| crystal | space group | system | method | result |
|---|---|---|---|---|
| Ag<sub>2</sub>MnF<sub>6</sub> | P-3, trigonal | - | r2SCAN+U | heat capacity at constant volume (50 K) 61.2 J/(mol K); heat capacity at constant volume (100 K) 110.7 J/(mol K); heat capacity at constant volume (200 K) 166.5 J/(mol K); heat capacity at constant volume (298 K) 191.7 J/(mol K); heat capacity at constant volume (600 K) 215.1 J/(mol K); heat capacity at constant volume (1000 K) 220.5 J/(mol K) |
| HfSi | Cmcm, orthorhombic | - | GGA-PBEsol | lowest optical phonon frequency at Γ (imaginary shown as negative) 118.1 cm^-1; direction-averaged CLTE at 300 K 7.297 ×10⁻⁶ K⁻¹; mean Gruneisen parameter ⟨γ⟩ (300 K) 1.607; C<sub>P</sub>(T = 300 K) 44.80 J/(mol K); entropy (298.15 K) 54.26 J/(mol K) |
| YCr<sub>2</sub>Si<sub>2</sub> | I4/mmm, tetragonal | (001)-plane biaxial strain: -1% | PBEsol+DMFT | Sommerfeld coefficient 42.475 mJ/(mol K²) |
| Ba6Pd3Au | P21/m | - | r²SCAN | energy above the hull (EAH) 28 meV atom⁻¹; cohesive energy of the solid 3.32 eV per atom; N(E<sub>F</sub>) 0.64 per eV per atom; band-structure Sommerfeld coefficient γ<sub>band</sub> 15.0 mJ/(mol K²); ρ 5.76 g/cm3; DFT+SOC formation energy -0.515 eV per atom |
| TiVO<sub>3</sub> | R-3, rhombohedral | - | harmonic phonons (r2SCAN+U, with PBEsol+U's Born charges) | first phononic bandgap edge ratio f<sub>upper</sub>/f<sub>lower</sub> from r2SCAN+U (1 when there is no gap) 1.05; zero-point vibrational energy (ZPVE) calculated with r2SCAN+U 70.2 meV atom⁻¹; vibrational entropy at 298 K (r2SCAN+U) 80.0 J/(mol K); phonon heat capacity at 298 K in the harmonic approximation (r2SCAN+U) 94.0 J/(mol K) |
| TaWMo4 | Cmmm | - | PBEsol+DMFT | Sommerfeld coefficient 7.470 mJ/(mol K²) |
| PdAuSb<sub>4</sub> | P4/mmm, tetragonal | - | PBEsol+DMFT | Sommerfeld coefficient 5.226 mJ/(mol K²) |
| Ta<sub>4</sub>Sb | I4/m, tetragonal | - | r²SCAN | energy above the hull (EAH) 108 meV atom⁻¹; cohesive energy of the solid 6.91 eV per atom; N(E<sub>F</sub>) 0.64 per eV per atom; band-structure Sommerfeld coefficient γ<sub>band</sub> 7.60 mJ/(mol K²); ρ 15.12 g/cm3; DFT+SOC formation energy -0.054 eV per atom |
| Nb<sub>2</sub>CoNi<sub>3</sub> | P6<sub>3</sub>/mmc, hexagonal | - | PBEsol+DMFT | Sommerfeld coefficient 27.996 mJ/(mol K²) |
| Pd<sub>2</sub>SnS<sub>12</sub> | P1, triclinic | - | r2SCAN+rVV10, harmonic | ratio of the frequencies just above and just below the lowest phonon gap in r2SCAN (1 for a gapless spectrum) 1.03; DFT-r2SCAN zero point energy 44.1 meV atom⁻¹; vibrational entropy S<sub>vib</sub> at 298 K (r2SCAN) 422 J/(mol K) |
| La<sub>2</sub>Mg<sub>3</sub>Ag<sub>4</sub> | Cmce, orthorhombic | - | r²SCAN | energy above the hull (EAH) 62 meV atom⁻¹; cohesive energy of the solid 2.92 eV per atom; N(E<sub>F</sub>) 0.71 per eV per atom; band-structure Sommerfeld coefficient γ<sub>band</sub> 15.12 mJ/(mol K²); ρ 6.17 g/cm3 |
| Y2AuIn | P4/mmm | - | r²SCAN | energy above the hull (EAH) 27 meV atom⁻¹; cohesive energy of the solid 4.28 eV per atom; N(E<sub>F</sub>) 0.57 per eV per atom; band-structure Sommerfeld coefficient γ<sub>band</sub> 5.36 mJ/(mol K²); ρ 8.17 g/cm3; DFT+SOC formation energy -0.783 eV per atom |
| Mg<sub>3</sub>Ag | P6<sub>3</sub>cm, hexagonal | - | r²SCAN | energy above the hull (EAH) 5 meV atom⁻¹; cohesive energy of the solid 2.13 eV per atom; N(E<sub>F</sub>) 0.30 per eV per atom; band-structure Sommerfeld coefficient γ<sub>band</sub> 2.88 mJ/(mol K²); ρ 3.64 g/cm3 |
| NbVMnH | C2/m, monoclinic | double counting: fixed, bands: pbesol, kelvin: 600 | PBEsol+DMFT at 600 K with a fixed double counting | magnetic-ion contribution to the states at the poorer edge of the DMFT gap (0 if there is no gap or a wide band sets it) 0.00 %; electronic heat capacity coefficient by DMFT 22.4 mJ/(mol K²) |
| Ta<sub>3</sub>NbIr<sub>5</sub> | Imm2, orthorhombic | - | PBEsol+DMFT | Sommerfeld coefficient 10.503 mJ/(mol K²) |
| RbBa<sub>2</sub>Bi<sub>2</sub>O<sub>7</sub> | I4mm, tetragonal | - | r²SCAN | energy above the hull (EAH) 0.0 meV atom⁻¹; cohesive energy of the solid 4.33 eV per atom; N(E<sub>F</sub>) 0.11 per eV per atom; band-structure Sommerfeld coefficient γ<sub>band</sub> 3.1 mJ/(mol K²); ρ 7.17 g/cm3; DFT+SOC formation energy -1.813 eV per atom |